With phonons at Γ and the response to a field (r2SCAN+rVV10), we obtain for TlBiS$_{4}$ [Pcca] (temperature: 900, bands: hse06, carriers: electrons, doping: 19) a zero-frequency dielectric constant ε(0) given to AMSET of 39.6 and an effective POP energy of 20 meV. Calculations on Mg$_{3}$HgCd$_{2}$Sb$_{12}$ [C2] (temperature: 600, bands: hse06, carriers: holes, doping: 19) with phonons at Γ and the response to a field (r2SCAN+rVV10) yield a zero-frequency dielectric constant ε(0) given to AMSET of 23.2 and an effective POP energy of 9 meV. With phonons at Γ and the response to a field (r2SCAN+rVV10), we obtain for stannite Cu2CdSiTe4 [I-42m] a zero-frequency dielectric constant ε(0) given to AMSET of 12.5 and an effective POP energy of 19 meV. Calculations on Ba$_{3}$AlP$_{3}$ [Cmce] (temperature: 600, bands: hse06, carriers: holes, doping: 19) with phonons at Γ and the response to a field (r2SCAN) yield a zero-frequency dielectric constant ε(0) given to AMSET of 20.2 and an effective POP energy of 27 meV.